DFT-r2SCAN run on Sr₂IrPt₃Ga₄ in P4̄m2, tetragonal finished: single-crystal elastic constant C11 = 160 GPa, single-crystal elastic constant C12 = 80.4 GPa, single-crystal elastic constant C13 = 94.9 GPa, single-crystal elastic constant C33 = 152 GPa, single-crystal elastic constant C44 = 44.0 GPa, single-crystal elastic constant C66 = 38.6 GPa
MGGAC run on RuAl₂ in Fddd, orthorhombic, calcium at the ruthenium position, 1 in 8 (remark: doubtful: the moment doesn't fit the electron count, so bands are partly filled on this k-mesh) finished: computed energy gap between occupied and unoccupied states = 0.000 eV
DFT-r2SCAN run on Zr₅Os₄Ag in P4/mmm, tetragonal, neutral osmium vacancy, site 2h at 0.5 0.5 0.1, Os-rich finished: energy of formation = 1.6 eV
DFT-r2SCAN run on Ti3FeAl3Ge2 in P-62m finished: maximum spin moment within an atomic sphere = 1.07 μ_B
r2SCAN with HSE06 band edges run on Pt on AlGaSb2(001) (remark: this method failed a lab check: a barrier's change between two contacts on one III–V crystal; this method failed a lab check: a barrier's change between two nitrides or other such compounds on Si or Ge) finished: n-type SBH = 0.59 eV
DFT-r2SCAN run on TaW₃Mo₄ in Pmmm, orthorhombic finished: DOS(EF) = 0.44 per eV per atom
r2SCAN+rVV10 run on CsCl-type HoHg (100) on a tetragonal BaHfN₂ (001) substrate finished: minimum distance across the interface d_min = 2.27 Å, interfacial dipole energy = 3.04 eV
r2SCAN+rVV10 shifted to the HSE06 gap run on Ca₈AuBi₅ in I4̄, tetragonal finished: computed E_onset − Eg = 0.31 eV, photon energy at which the direct absorption coefficient reaches 10 μm⁻¹ = 1.29 eV, absorption coefficient at 589 nm from direct transitions = 28 per μm, photovoltaic efficiency limit of a 0.5 μm film from direct optical transitions = 21.7 %
DFT-r2SCAN run on CuIn₂S₄ in I4̄, tetragonal, at 300 K finished: third-order anharmonic force in classically sampled thermal configurations as a percent of the harmonic force = 23, percentage of the inverse lifetime of heat-carrying phonons due to four-phonon collisions = 13, percentage of κ_lat carried by phonon coherences = 2
DFT-HSE06 run on CsCuICl₆ in P1, triclinic finished: maximum absolute local magnetic moment on Cu (atomic-sphere integration) = 0.63 μ_B
r2SCAN+U run on Mn₄CrO₈ in C2/m, monoclinic finished: ΔE to next VB (same spin) = 0.35 eV
r2SCAN+rVV10 run on Nb₀.₅₁Ti₀.₂₇La₀.₂₂O₂.₁₄₅ glass (remark: a learned potential made the glass) finished: glass-limit thermal conductivity at 300 K from Cahill's formula = 0.90 W m⁻¹ K⁻¹, κ_min (Cahill-Pohl, high-T limit) = 1.0 W m⁻¹ K⁻¹, longitudinal sound velocity = 5.02 km/s, transverse sound velocity = 2.61 km/s
r2SCAN+U run on Ba₂CrO₄ in P2₁/c, monoclinic finished: rate of change of the band gap with pressure = -30.9 meV/GPa, computed band gap volume deformation potential = 1.92 eV, computed logarithmic volume derivative of the minimum direct bandgap = 1.80 eV, slope of ln(magnetic moment) vs. ln(volume) = 0.07, bulk modulus under hydrostatic loading = 62.1 GPa
DFT-r2SCAN run on Na3Sc2IrO6 in C2/m finished: energy above the hull (EAH) = 23 meV/atom, cohesive energy per atom = 5.41 eV/atom, density ρ = 5.49 g/cc, E_form (SOC) = -2.463 eV/atom
DFT-r2SCAN run on ZnH₃CPO₄ in R3̄, rhombohedral finished: density ρ = 3.04 g/cc, energy relative to the most stable decomposition products = 128 meV/atom, cohesive energy per atom = 4.38 eV/atom
DFT-r2SCAN run on BaPd₄Al₈ in I4/mmm, tetragonal finished: compression modulus = 112 GPa